DFT (r2SCAN) predicts that orthorhombic CuPS (space group No. 62) has a unit cell volume (Z = 4) of 207.6 Å³.
DFT (r2SCAN) gives Hf3Zr3PtCu (space group R3) a unit cell volume (hexagonal axes) of 474.8 Å³ and a number of atoms in the cell of 24.
r2SCAN+U predicts that hexagonal CaMn$_{2}$O$_{4}$ (space group No. 174) has a unit cell volume (Z = 3) of 233.3 Å³.
r2SCAN+rVV10 predicts that hexagonal Co$_{2}$NbTe$_{6}$ (space group No. 194) has a volume of the unit cell (Z = 2) of 432.7 Å³ and a volume per atom of 24.04 Å³.
r2SCAN+rVV10 gives AsP (space group P2/m) a unit-cell volume (Z = 2) of 87.84 Å³.
DFT (r2SCAN) gives tetragonal Ir$_{4}$SnB$_{4}$ (space group No. 86) a unit cell volume of 231.3 Å³ and a number of atoms in the cell of 18.
AM05 predicts that rutile TiO$_{2}$ (space group No. 136) has a unit cell volume (6 atoms) of 62.44 Å³.
DFT (PBEsol) predicts that TiNbMo (space group Imma) has a cell volume V of 207.2 Å³ and a number of atoms in the cell of 12.